DFT results

Task: estimate the r2SCAN+U+rVV10 result for monoclinic Rb<sub>2</sub>FeI<sub>4</sub> (P2<sub>1</sub>).
Answer: energy above hull (E<sub>hull</sub>) 0.0 meV atom⁻¹, ρ<sub>calc</sub> 4.06 g/cm3 and formation energy with SOC -1.158 eV per atom

Task: estimate the r2SCAN result for monoclinic SrHAsO<sub>4</sub> (P2/c).
Answer: energy above hull (E<sub>hull</sub>) 19 meV atom⁻¹, E<sub>coh</sub> per atom 4.63 eV per atom and ρ<sub>calc</sub> 4.32 g/cm3
Experiment gives SrHAsO4 (phase not stated) a density of 4.035 g/cm³.